DFT results

Compound	Symmetry	System	measured	Theory	Remark	Result
B2 IrAl	Pm-3m	-	-	r2SCAN+SOC	The undoped crystal's own electrons and holes change the coefficient by 10 μV/K or more up to 10²¹ per cm³ at 300 K, up to 10²¹ at 600 K and up to 10²¹ at 900 K, and the second set's often at heavier doping and lower temperature too. Those values, of which some even have their sign reversed, hang on the overlap, and on giving electrons and holes the same relaxation time. HSE06 gives these bands no gap	undoped Seebeck coefficient at room temperature -3 μV K⁻¹; undoped Seebeck coefficient at 600 K -6 μV K⁻¹; undoped Seebeck coefficient at 900 K -10 μV K⁻¹
Ti2Sn	P63/mmc	-	a = 4.653, c = 5.7 Å (Ni2In type)	DFT (r2SCAN)	-	cell parameter a 4.734 Å; c-axis length 5.624 Å; D_calc 6.525 g/cm³; mean NN distance 2.759 Å; mean bond length at the Sn site for 11-fold coordination 2.933 Å
Pt3Ge	Imma, orthorhombic	-	-	SOGGA11	-	calculated electronic band gap 0.00 eV
(100) MgPd2Ag surface	I4/mmm, tetragonal	-	-	DFT (r2SCAN)	-	surface energy per unit area 1.31 J/m²
In2BiTe	R-3m, rhombohedral	-	-	DFT (r2SCAN)	-	θD from elastic constants 174.5 K
Tl2Fe3S4	Ibam, orthorhombic	-	-	DFT (r2SCAN)	-	B/G 2.36; longitudinal wave velocity 3.30 km s⁻¹; transverse sound velocity 1.72 km s⁻¹; average elastic wave velocity vm 1.92 km s⁻¹; Debye temp. 205 K; κph,min 0.48 W/mK
Tl2HgNpBr6	R3, rhombohedral	-	-	r2SCAN+U	-	E_above_hull 125 meV per atom; D_calc 5.16 g/cm³
Fe-langasite Sr3Fe3SbSi2O14	-	at 300 K	-	r2SCAN+U	-	3rd-order/2nd-order force ratio in percent for thermal displacements with classical statistics 16; four-phonon percentage of the total scattering rate of heat-carrying phonons 22; 100 × κC/(κP + κC) 44
Sr3Li4Si2	C2/m, monoclinic	-	-	SG4	-	density of states N(E) averaged over approximately EF ± 0.2 eV 0.406 states/eV per atom
Y2PdCu3Ge4	P-4m2	-	-	DFT (r2SCAN)	-	ρλ product along the least favorable axis 20.3 ×10⁻¹⁶ Ω m²
BaAg2MgV2O8	P-3	Ag vacancy	-	DD-RSH-CAM	further charges may be stable	(+/0) defect level above the top of the valence band 0.86 eV; donor ionization energy (+/0) 4.94 eV; acceptor ionization energy (0/−) 1.30 eV; (0/−) defect level below the bottom of the conduction band 4.50 eV
ScLaInSn	F-43m, cubic	-	-	hybrid DFT (HSE06)	-	calculated electronic band gap 0.00 eV
K11In(PO4)4	P1, triclinic	-	-	r2SCAN+rVV10	-	D_calc 2.91 g/cm³; energy above the convex hull of competing phases 27 meV per atom; atomisation energy per atom 4.63 eV atom⁻¹
defect stannite zinc gallium selenide	-	at 300 K	-	DFT (r2SCAN)	-	3rd-order/2nd-order force ratio in percent for thermal displacements with classical statistics 18; four-phonon percentage of the total scattering rate of heat-carrying phonons 7; 100 × κC/(κP + κC) 1
Ta5VRh2	P-4m2	-	-	DFT (r2SCAN)	-	DOS at EF 0.42 per eV per atom
GdPo	P-6m2	-	-	r2SCAN+rVV10	-	unscreened free-carrier plasma energy ħω_p 1.44 eV; smallest principal Drude plasma energy ħω_p 1.34 eV; lowest volume plasmon energy Ep 14.20 eV; interband transition threshold 0.65 eV; total solar absorptance of an opaque surface 64 %; daylight transmittance of a 10 nm film 42 %